{"compound": "Na4Co2Ge3O10", "space_group": "C2/m", "method": "r2SCAN+U", "volume of the unit cell [Å³]": 406.6, "number of atoms in the cell": 38}
{"compound": "Co6Fe5Mn", "space_group": "Immm", "method": "DFT (r2SCAN)", "volume of the unit cell [Å³]": 276.0, "number of atoms in the cell": 24}